At the DFT (r2SCAN) level, rhombohedral LiPtF6 (R-3) shows a K0 of 24 GPa.
According to r2SCAN+U shifted to the HSE06 gap, rhombohedral Ra2YWO6 (R-3m) has a calculated onset–gap separation (E_onset − E_gap) of 0.39 eV, an energy at which direct absorption first reaches 10 per micrometre of 1.37 eV, an α at 589 nm (direct transitions only) of 1.2 per μm and a theoretical maximum power conversion efficiency of a 0.5 μm thick solar cell from direct absorption of 16.4 %.
According to r2SCAN+U shifted to the HSE06 gap, Mg2Ni2Ta2O9 (P-3c1) has a n∞ of 2.01, a high-frequency relative permittivity of 4.03, a refractive index n (λ = 589 nm) of 2.05, a Δn (long-wavelength limit) of 0.050, a birefringence Δn at 589 nm of 0.054 and an Abbe number Vd of 37.
At the r2SCAN+rVV10 level, triclinic C2H7N4SBr (P-1) shows an energy offset between the first and second valence bands of 0.08 eV.
According to r2SCAN+U, the (100) surface of monoclinic Ba2CaCoV2F14 (C2/c) (outermost layer a half layer of F, subsurface Ba) has a calculated Eg,surf of 1.57 eV.
According to r2SCAN+rVV10, the I4/mmm NbGa3(101)/R-3m RbSmS2(0001) interface (remark: this method failed a lab check: work of separation) has a work of separation W_sep of 0.27 J m⁻².
According to RPA on RPBE's orbitals, for r2SCAN's lowest face, rhombohedral ordered Zr0.5Ti0.5N (R-3m) has a RPA surface energy of 1.75 J m⁻².
At the r2SCAN+SOC level, the (010) surface of orthorhombic La2In (Pnma) (8.3 Å thick film) shows a density of states N(E) averaged over approximately EF ± 0.2 eV of 1.379 states/eV per atom.
In experiments on unstrained CdS (P63mc), the band gap is 2.4 eV (bulk). According to HSE06@PBE, wurtzite CdS (P63mc) (-1% biaxial strain in the (10-10) plane) has a calculated min. direct gap of 2.129 eV.
According to r2SCAN with HSE06 band edges, La substituting for Sn (La_Sn) in rutile SnO2 (P42/mnm) (remark: further charges may be stable) has an unpaired electron count at charge 0 of 1 and an unpaired electron count at charge -1 of 0.00.
According to rMS-RPBEl, orthorhombic Ta2Mn2Cr3Ru (Pmmm) (remark: doubtful) has a calculated Eg of 0.00 eV.
At the r2SCAN+rVV10 level, rhombohedral CaMgTe2 (R-3m) shows a calculated Eg of 2.16 eV.
At the DFT (r2SCAN) level, cubic ZrNiRuGa (F-43m) shows a density of 8.99 g cm⁻³.
At the r2SCAN + SOC level, Y2SnSe4 (C2/m) (remark: The undoped crystal's own electrons and holes change the coefficient by 10 μV/K or more up to 10¹⁸ per cm³ at 900 K, and the second set's often at heavier doping and lower temperature too. Those values hang on the gap, and on giving electrons and holes the same relaxation time. r2SCAN usually makes a gap too narrow. HSE06 gives these bands a gap of 1.20 eV) shows a σ/τ (undoped, best-conducting axis, 600 K) of 0.0013 ×10¹⁸ per Ω m s, a σ/τ (undoped, best-conducting axis, 900 K) of 0.046 ×10¹⁸ per Ω m s, an undoped σ/τ along the second-best conducting axis at 600 K of 0.00091 ×10¹⁸ per Ω m s, an undoped σ/τ along the second-best conducting axis at 900 K of 0.033 ×10¹⁸ per Ω m s, a σ3/τ (undoped, 600 K) of 0.00071 ×10¹⁸ per Ω m s and a σ3/τ (undoped, 900 K) of 0.024 ×10¹⁸ per Ω m s.
According to PET-MAD, harmonic, on a structure that the potential relaxed and DFT didn't, triclinic NbGe3 (P-1) has a frequency of the softest zone-centre optic mode with a machine-learning interatomic potential (negative when imaginary) of 19 1/cm, a ML-potential frequency of the top Gamma-point phonon excluding the LO shift of 284 1/cm, a lowest cell-doubling zone-boundary phonon frequency (MLIP, imaginary modes shown as negative) of 8 1/cm, a frequency of the most unstable phonon mode with a machine-learned interatomic potential (negative, or 0 if all modes are stable) of 0 1/cm, an upper limit of the phonon spectrum predicted by an ML potential of 284 1/cm and a ⟨ωph⟩ (ML potential) of 174 1/cm.
At the r2SCAN+rVV10 level, Tl2In3At5 (C2/m) shows an energy above the hull (EAH) of 38 meV per atom, a density of 6.96 g cm⁻³ and a formation energy with SOC of -0.325 eV per atom.